DFT results

* Na2VO(P2O7) in P4bm: harmonic phonons (r²SCAN+U, with PBEsol+U's Born charges) lowest optical phonon at Γ (negative if imaginary) by r2SCAN+U -38 cm⁻¹, highest phonon at Γ without the LO shift by r2SCAN+U 1224 cm⁻¹, lowest phonon among the waves that double the cell (negative if imaginary) by r2SCAN+U -113 cm⁻¹, most imaginary phonon (negative, or 0 if there is none) by r2SCAN+U -113 cm⁻¹, top of the phonon spectrum by r2SCAN+U 1270 cm⁻¹